With DFT (r2SCAN), we obtain for CsSiH2 (space group C2, monoclinic) a volume of the conventional unit cell of 442.4 Å³, a number of formula units Z of 4 and a volume per atom of 27.65 Å³.

Calculations on In8Sc7CaTe16 (space group C2/m, monoclinic) with r2SCAN+rVV10 yield a volume of the conventional unit cell (64 atoms) of 1926 Å³.

With DFT (PBEsol), we obtain for Al2CaSi2 (space group P63/mmc, hexagonal) a cell volume (10 atoms) of 206.2 Å³.

Calculations on L12 Pt3In (space group Pm-3m) with CHGNet 0.3.0 (machine-learned potential) yield a volume of the unit cell (4 atoms) of 66.47 Å³.

Calculations on Pd5HfGe (space group P4/mmm, tetragonal) with DFT (r2SCAN) yield a unit cell volume (Z = 1) of 112.1 Å³ and a volume per atom of 16.01 Å³.

With PET-OMat-S (machine-learned potential), we obtain for KVHFCl2 (space group Pmmm) a cell volume V (6 atoms) of 121.7 Å³.

Calculations on Al2Co4MoHf (space group P4/mmm, tetragonal) with DFT (r2SCAN) yield a unit cell volume of 104.6 Å³ and a number of formula units Z of 1.

Calculations on Ga2AlAs3 (space group P3m1, trigonal) with DFT (LDA) yield a conventional cell volume of 134.1 Å³, a number of atoms in the cell of 6 and a volume per atom of 22.35 Å³.

Calculations on Ca3PtN (space group Cmcm) with r2SCAN+rVV10 yield a cell volume (20 atoms) of 418.0 Å³.

With MS2, we obtain for Hg3PbS2Se2 (space group Cmm2) a conventional cell volume of 446.9 Å³ and a number of formula units Z of 2.

Calculations on AlZr3Se (space group Cmcm, orthorhombic) with PET-OMAD-S (machine-learned potential) yield a unit cell volume of 418.1 Å³ and a number of atoms in the cell of 20.

Calculations on SnTi3 (space group Pm-3m, cubic) with DFT (r2SCAN) yield a unit cell volume (4 atoms) of 71.82 Å³.

With PET-OMAD-S (machine-learned potential), we obtain for Ga2In3Sb3As2 (space group Imm2, orthorhombic) a cell volume of 591.5 Å³ and a number of formula units Z of 2.

Calculations on Ni3IrTi3Si5 (space group R3m, rhombohedral) with DFT (PBEsol) yield a unit cell volume (hexagonal axes, 36 atoms) of 523.7 Å³ and a volume per atom of 14.55 Å³.

Calculations on AlZnY2 (space group Amm2, orthorhombic) with PET-OMAD-S (machine-learned potential) yield a cell volume (Z = 2) of 186.2 Å³.

Calculations on AlVNb (space group Imma, orthorhombic) with hybrid DFT (HSE06) yield a volume of the conventional unit cell of 184.7 Å³ and a number of atoms in the cell of 12.